r2SCAN run on Pd₅AgAu₄ (P4/mmm) finished: interband part of Im ε(ω) at a photon energy of 0.5 eV = 22, interband part of Im ε(ω) at a photon energy of 0.75 eV = 26, interband part of Im ε(ω) at a photon energy of 1 eV = 24, interband part of Im ε(ω) at a photon energy of 1.25 eV = 22, interband part of Im ε(ω) at a photon energy of 1.5 eV = 19, interband part of Im ε(ω) at a photon energy of 2 eV = 15
r2SCAN run on MgZr₄Pd₅ (P4/mmm) finished: (ρλ)_max (worst transport axis) = 13.5 ×10⁻¹⁶ Ω m²
LDA run on Ag2TeCl6 (R-3) finished: lowest ω_opt(Γ) (< 0 if imaginary) = 23.60 cm⁻¹
HSE06 run on ThCuSnH (P3̄m1) finished: theoretical Eg (with SOC) = 0.00 eV
r²SCAN+D3(BJ) run on C₁₈H₁₆N₄O₂ (P1̄), 6 GPa (remark: doubtful) finished: hole effective mass (harmonic mean over directions) = 2.752 m_e
r²SCAN+rVV10 shifted to the HSE06 gap run on ordered Cs₀.₅Rb₀.₁₂₅K₀.₃₇₅H (R3̄m) finished: n(0) = 1.67, ε_inf = 2.77, refractive index n (λ = 589 nm) = 1.72, optical birefringence (λ → ∞) = 0.004, birefringence at 589 nm = 0.004, Abbe number = 16
r2SCAN run on Sc₄PdAu₅ (P4/mmm) finished: E_form = -0.9 eV/atom
r²SCAN+rVV10 run on CsAg2Br2Cl (Cmcm) finished: energy above the convex hull = 36 meV per atom, cohesive energy Ec = 2.93 eV/atom, calculated density = 4.81 g/cm3